First-principles data

We ran AM05 on Ta2O5 (Cmmm) and found that its conventional cell volume (14 atoms) is 192.8 Å³.
When NaYPd10 (P6/mmm) is calculated with PBEsol, the unit cell volume is 206.6 Å³ and the number of formula units Z is 1.
We ran PBEsol on RbYCdN2 (Pm) and found that its cell volume (Z = 2) is 238.5 Å³ and its volume per atom is 23.85 Å³.
We ran r2SCAN+rVV10 on BaSnB2Se6 (R-3) and found that its conventional cell volume (hexagonal axes, 30 atoms) is 831.6 Å³.
When HfTaSiGe (Pm) is calculated with PBEsol, the unit cell volume (8 atoms) is 130.6 Å³ and the volume per atom is 16.33 Å³.
We ran PBE on Er2Ir5B4 (Fmmm) and found that its cell volume is 606.8 Å³ and its number of formula units Z is 4.
We ran optB86b-vdW on LiZnAuSn (F-43m) and found that its cell volume V is 283.6 Å³, its number of atoms in the cell is 16 and its volume per atom is 17.72 Å³.
When HgZnSn2Bi4 (I-4) is calculated with vdW-DF3-opt2, the cell volume is 587.1 Å³ and the number of atoms in the cell is 16.
We ran r2SCAN+rVV10 on Ba2AuP (I41/amd) and found that its volume of the unit cell is 575.0 Å³, its number of formula units Z is 4 and its volume per atom is 35.94 Å³.
We ran PBE on cubic SrTiO3 (Pm-3m) and found that its unit-cell volume (Z = 1) is 61.34 Å³.
When B2S2O9 (C2) is calculated with r2SCAN+rVV10, the cell volume is 271.7 Å³, the number of atoms in the cell is 26 and the volume per atom is 10.45 Å³.
We ran LDA on CsNa5H4F2 (Cmmm) and found that its volume of the conventional unit cell is 388.7 Å³ and its number of formula units Z is 2.